{"formula": "Cu2CdSnSeTe3", "sg": "Cm", "case": "+3% strain along [010], no Poisson relaxation", "xc": "r2SCAN meta-GGA", "lowest optical phonon at the zone centre (negative if imaginary) [cm⁻¹]": 46.56}
{"formula": "half-Heusler ZrPdSn", "case": "-1% (111) biaxial strain", "xc": "r2SCAN meta-GGA", "lowest optical phonon at the zone centre (negative if imaginary) [cm⁻¹]": 175.4}
{"formula": "NbCo4Al5", "sg": "P4/mmm", "xc": "HSE06 hybrid DFT", "lowest optical phonon at the zone centre (negative if imaginary) [cm⁻¹]": 102.5}
{"formula": "Mg6La4LiAg", "sg": "Fmm2", "xc": "SevenNet-l3i5 (machine-learned potential)", "lowest optical phonon at the zone centre (negative if imaginary) [cm⁻¹]": -144.8}
{"formula": "Mg2Hg4Se5Te", "sg": "P3m1", "xc": "PET-OMAD-S (machine-learned potential)", "lowest optical phonon at the zone centre (negative if imaginary) [cm⁻¹]": 10.10}
{"formula": "chalcopyrite silver gallium sulfide", "sg": "I-42d", "case": "+1.5% [001] uniaxial strain", "xc": "HSE06 hybrid DFT", "lowest optical phonon at the zone centre (negative if imaginary) [cm⁻¹]": 41.37}
{"formula": "Ti3Mo2Ni", "sg": "P4/mmm", "xc": "PET-OMat-S (machine-learned potential)", "lowest optical phonon at the zone centre (negative if imaginary) [cm⁻¹]": 60.15}
{"formula": "SrCaIr4Ge4", "sg": "Cmmm", "xc": "HISS", "lowest optical phonon at the zone centre (negative if imaginary) [cm⁻¹]": 85.40}